| formula | space group | functional | result |
|---|---|---|---|
| rhombohedral ZnTiO3 (0001) on a cubic MgS (100) substrate | - | r2SCAN+rVV10 with HSE06 band edges | valence offset (film less substrate) -1.71 eV; conduction offset (film less substrate) -0.79 eV |
| La4IrAu2 intermetallic | C2/m | r²SCAN | bulk modulus 47 GPa |